r²SCAN with HSE06 band edges run on NiSi2/Si(100), with Au segregation (remark: this method failed its lab check) finished: n-type barrier height = 0.50 eV, p-type barrier height = 0.62 eV
r²SCAN with HSE06 band edges run on RhSn/6H-SiC(0001) (remark: this method failed its lab check) finished: n-type barrier height = 1.28 eV, p-type barrier height = 1.63 eV
r²SCAN+rVV10 with HSE06 band edges run on Im-3m Ta(110) on I4/m CsAgO(101) (remark: this method failed a lab check: a barrier's change between two metals on one substrate) finished: n-type barrier height = 0.516 eV, p-type barrier height = 2.22 eV
r²SCAN+rVV10 with HSE06 band edges run on In(101) in contact with Zr-terminated orthorhombic perovskite-type CaZrO3(010) finished: n-type barrier height = 1.91 eV
r²SCAN+rVV10 with HSE06 band edges run on single-layer PdS2/W(110) interface (remark: the sheet didn't stay whole; this method failed a lab check: a barrier's change between two contacts, against spectra) finished: n-type barrier height = 1.006 eV, p-type barrier height = 1.231 eV
r²SCAN+rVV10 with HSE06 band edges run on Fm-3m Cu(111) on P-3m1 BaMg2As2(0001), fit 2 (remark: this method failed a lab check: a barrier's change between two metals on one substrate) finished: n-type barrier height = 0.210 eV, p-type barrier height = 1.36 eV
r²SCAN+rVV10 with HSE06 band edges run on CuAu3(111)/BiNbO4(010) Schottky contact (remark: this method failed a lab check: a barrier's change between two metals on one substrate) finished: n-type barrier height = 2.24 eV, p-type barrier height = 1.90 eV
r²SCAN+rVV10 with HSE06 band edges run on NbSi2(0001)/cubic GeTe(111) Schottky contact (remark: this method failed a lab check: a barrier's change between two metals on one substrate) finished: n-type barrier height = 0.55 eV, p-type barrier height = -0.26 eV
r²SCAN with HSE06 band edges run on TiPt8/CdSe(0001) (remark: this method failed its lab check) finished: n-type barrier height = -0.17 eV, p-type barrier height = 1.58 eV
r²SCAN+rVV10 with HSE06 band edges run on single-layer MoTe2/AuAl2(111) interface (remark: this method failed a lab check: a barrier's change between two contacts, against spectra) finished: n-type barrier height = 0.549 eV, p-type barrier height = 0.826 eV
r²SCAN with HSE06 band edges run on Mo2S3 on AlGaN2(10-10) (remark: this method failed its lab check) finished: n-type barrier height = 2.58 eV, p-type barrier height = 1.60 eV
r²SCAN+rVV10 with HSE06 band edges run on Ga(010) on TiO2-ended SrTiO3(001) (cubic perovskite structure) finished: n-type barrier height = 0.19 eV